DFT results

crystal	symmetry	theory	result
SrMg4	I4/m	r2SCAN+rVV10	volume of the conventional unit cell (10 atoms) 278.4 Å³
zinc-blende GaN	F-43m	rev-vdW-DF2	volume of the conventional unit cell 92.91 Å³; number of atoms in the cell 8
Ti3RePt2	P4/mmm	r2SCAN+rVV10	volume of the conventional unit cell 91.65 Å³; number of formula units Z 1
InAl2Sb3	P3m1	GGA-PBEsol	volume of the conventional unit cell 190.8 Å³; number of formula units Z 1